Simulation summary

Q: What does r2SCAN+rVV10 give for rhombohedral tantalum(IV) telluride in R-3m?
A: The C11 is 100 GPa, the C12 is 19.6 GPa, the C13 is 11.4 GPa, the C33 is 47.0 GPa, the C44 is 11.0 GPa and the C14 is 0.2 GPa.

Task: estimate the DFT (r2SCAN) result for cubic GaN₂PdTi₆ in Fm-3m.
Answer: Drude plasma energy ħΩ_p 2.28 eV, rms band velocity at the Fermi level 1.82 ×10⁵ m/s, ρλ 20.3 ×10⁻¹⁶ Ω m² and spin polarization P of the electric current -22 %

Task: estimate the DD-RSH-CAM result for an O vacancy in orthorhombic BaN₂O₂Si₂ in Pbcn (remark: further charges may be stable).
Answer: trap level E_t − E_v (1+/2+) 3.05 eV, trap depth E_c − E_t (1+/2+) 2.74 eV, trap level E_t − E_v (0/1+) 3.33 eV and trap depth E_c − E_t (0/1+) 2.46 eV

Q: What does DFT (r2SCAN) give for W3Mo2N5 in Cm (+1% biaxial strain in the (001) plane)?
A: The electronic DOS in a window of about ±0.2 eV centered on the Fermi energy is 0.521 states/eV per atom, the strain-induced change in total energy is 3.832 meV atom⁻¹ and the mean in-plane stress (negative in compression) is 6.235 GPa.

Q: What does HSE06 with spin–orbit coupling give for the In₀.₀₆₂₅Al₀.₆₂₅Ga₀.₃₁₂₅N/GaN interface, coherently strained to (0001)-oriented GaN?
A: The E_c(GaN) - E_c(In₀.₀₆₂₅Al₀.₆₂₅Ga₀.₃₁₂₅N) is -0.521 eV, the calculated energy gap of In₀.₀₆₂₅Al₀.₆₂₅Ga₀.₃₁₂₅N is 4.17 eV and the calculated energy gap of GaN is 3.22 eV.

Task: estimate the hybrid DFT (HSE06) result for LiCa2ReN4 in P21/m.
Answer: calculated lowest direct bandgap 2.78 eV, calculated fundamental gap including spin–orbit effects 2.74 eV and calculated minimum direct band gap with spin-orbit coupling 2.79 eV

Task: estimate the DFT (r2SCAN) result for hexagonal BCa₃O₃Sb in P6₃/mmc.
Answer: energy above the convex hull 0.0 meV atom⁻¹, atomisation energy per atom 5.54 eV per atom, density 3.43 g/cm^3 and formation energy with SOC -2.601 eV per atom

Task: estimate the DFT (r2SCAN) result for tetragonal ordered InP₀.₈Sb₀.₂ in I-4.
Answer: lowest zone-center optical phonon frequency (negative if imaginary) 64.06 cm-1, κ_l,avg (300 K) 19.60 W m-1 K-1, lattice contribution to the thermal conductivity normal to the c axis at 300 K 20.07 W m-1 K-1, c-axis lattice thermal conductivity at 300 K 18.68 W m-1 K-1 and average lattice thermal conductivity of the isotopically pure crystal at 300 K 19.73 W m-1 K-1

Task: estimate the r2SCAN+U result for Co2IrO4 in Imma.
Answer: mean atomic volume 11.1 Å³/atom

Q: What does r2SCAN with spin–orbit coupling give for positive charge carriers (holes) in cubic strontium monoxide in Pm-3m?
A: The S (600 K, doping 1e+18 cm⁻³) is 781 uV/K, the S (600 K, doping 1e+19 cm⁻³) is 583 uV/K, the S (600 K, doping 1e+20 cm⁻³) is 387 uV/K and the S (600 K, doping 1e+21 cm⁻³) is 206 uV/K.

Q: What does DFT (r2SCAN) give for trigonal HfLaNbO₆ in P-31c?
A: The root-mean-square displacement of La along one axis at 0 K is 0.037 Å, the root-mean-square displacement of Hf along one axis at 0 K is 0.031 Å, the root-mean-square displacement of Nb along one axis at 0 K is 0.034 Å and the root-mean-square displacement of O along one axis at 0 K is 0.057 Å.

Q: What does DFT-LDA give for a neutral Sr vacancy (site 2 of 2) in rhombohedral AuIN₂Sr₄ in R-3m (32-atom cell, from the pure elements) (remark: doubtful: it includes the strain energy of another functional's geometry)?
A: The E_f is 5.11 eV.

Task: estimate the DFT (r2SCAN) result for the Mössbauer signal from 121Sb nuclei in hexagonal GdPdSb in P6₃mc.
Answer: isomeric shift of Sb referred to InSb 1.84 mm/s, Sb Mössbauer quadrupole coupling constant e²qQ -2.67 mm/s, principal EFG component V_zz at the Sb site 6.09 ×10²¹ V/m² and (V_xx − V_yy)/V_zz at the Sb site 0.02

Q: What does DFT (r2SCAN) give for cubic Co₄CuHf in F-43m?
A: The volume scaling exponent of the magnetic moment is 1.12 and the inverse volume compressibility is 177 GPa.

Q: What does DFT (r2SCAN) give for hexagonal Be₂C₂W in P6₃/mmc?
A: The net magnetization is 0.00 μ_B/atom.

Task: estimate the r2SCAN+rVV10 result for P4/mmm TiAl(110) on Cmcm Nb2B3(010).
Answer: ideal work of separation 3.71 J/m^2, shortest nearest-neighbor distance across the interface 2.50 Å and work function of TiAl minus that of Nb₂B₃ 0.00 eV

Q: What does DFT (r2SCAN) give for tetragonal Co₂Mn in I4/mmm?
A: The magnitude of the Co quadrupole coupling constant is 12.3 MHz and the highest-frequency Co NQR line is 2.63 MHz.

Q: What does hybrid DFT (HSE06) give for a Hg-on-Al antisite defect in defect chalcopyrite Al₂HgSe₄ in I-4 (site 2b at 0 0 0.5) (remark: further charges may be stable)?
A: The trap level E_t − E_v (1+/3+) is 0.38 eV, the trap depth E_c − E_t (1+/3+) is 2.03 eV, the trap level E_t − E_v (1-/1+) is 0.65 eV and the trap depth E_c − E_t (1-/1+) is 1.76 eV.

Task: estimate the DFT (r2SCAN) result for orthorhombic Al₂Au₃Cu in Imma.
Answer: principal EFG component V_zz at the Cu site 0.54 ×10²¹ V/m², (V_xx − V_yy)/V_zz at the Cu site 0.30, magnitude of the Cu quadrupole coupling constant 2.86 MHz and highest-frequency Cu NQR line 1.45 MHz

Task: estimate the DFT (r2SCAN) result for Mn as a dilute alloying solute in hexagonal close-packed aluminium (remark: it replaces Al).
Answer: solution energy referenced to the solute's elemental chemical potential -0.54 eV, solute-induced volume change -5.0 Å³ per solute atom and μ_solute 3.5 μ_B

Q: What does DFT (r2SCAN) give for Dy3CuSiS7 in P63?
A: The C11 is 139 GPa, the C12 is 44.2 GPa, the C13 is 56.8 GPa, the C33 is 95.5 GPa and the C44 is 41.5 GPa.

Q: What does r2SCAN+U give for a monoclinic FeO₁₁P₃(010) slab in C2/c (top layer O (out of PO₃), then 2 O, 2 O (out of PO₃), 2 P, half a layer of O, 2 O, PO (out of PO₃), 2 O, 2 Fe, 2 O, 2 O, PO₂ (out of PO₃) and 2 P, from the bulk band edges)?
A: The E_vac − E_CBM is 7.27 eV.

Task: estimate the HSE06 with spin–orbit coupling result for holes in SiPN3 in P21.
Answer: S (900 K, doping 1e+18 cm⁻³) 798 uV/K, S (900 K, doping 1e+19 cm⁻³) 599 uV/K, S (900 K, doping 1e+20 cm⁻³) 401 uV/K and S (900 K, doping 1e+21 cm⁻³) 206 uV/K

Q: What does r2SCAN+rVV10 give for Na2CeThTe4 in P2/m?
A: The mean atomic volume is 32.7 Å³/atom.

Q: What does r2SCAN+rVV10 give for a trigonal BaCa₂Sb₂(10-10) slab in P-3m1 (top layer half a layer of Ba, then CaSb)?
A: The γ_surf is 0.77 J/m^2.

Q: What does r2SCAN with HSE06 band edges give for a H interstitial in cubic lanthanum(III) oxide in Ia-3 (in the growth that favours it most) (remark: further charges may be stable)?
A: The formation energy at the VBM for charge state +1 is -1.91 eV and the formation energy at the VBM for charge state -1 is 4.01 eV.

Task: estimate the r2SCAN+rVV10 result for shcherbinaite (vanadia) (at 300 K).
Answer: median phonon group velocity (heat-carrying modes, κ_max direction) 3.1 km s⁻¹ and median relaxation time of heat-carrying phonons along the highest-κ direction 4.6 ps

Q: What does r2SCAN shifted to the HSE06 gap with spin–orbit coupling give for rhombohedral AlB₆BiO₁₈Sr₆ in R-3?
A: The energy at which direct absorption first reaches 1 per micrometre is 4.58 eV, the calculated energy difference ΔE (absorption onset minus band gap) is 0.06 eV, the energy at which direct absorption first reaches 10 per micrometre is 4.58 eV, the direct contribution to the absorption coefficient at 589 nm is 0.00 per μm and the ideal solar cell efficiency for a 0.5 μm thick absorber with direct absorption only is 0.0 %.

Task: estimate the r2SCAN+rVV10 result for the CuZn(110)–zinc blende-type SiC(110) interface (remark: this method failed its lab check).
Answer: ideal work of separation 2.41 J/m^2, metal–substrate work of adhesion W_a (not exceeding 2σ_metal) 2.41 J/m^2 and wetting angle 60 deg

Q: What does DFT (r2SCAN) give for rhombohedral Bi₂CdK₂Rb₂ in R-3m?
A: The calculated bandgap energy is 0.67 eV.

Task: estimate the r2SCAN+SOC result for a neutral S vacancy (site 2 of 2) in rhombohedral CS₄Se₃Y₈ in R-3m (32-atom cell, from the pure elements) (remark: doubtful: it includes the strain energy of another functional's geometry).
Answer: E_f 4.84 eV

Task: estimate the hybrid DFT (HSE06) result for an Y-on-Ge substitution complexed with a H interstitial in hexagonal germanium oxide (remark: Y_Ge can rearrange into a lower defect; the host may rearrange around H_i(-1)).
Answer: association energy for Fermi level at the conduction band minimum (positive = bound) 0.19 eV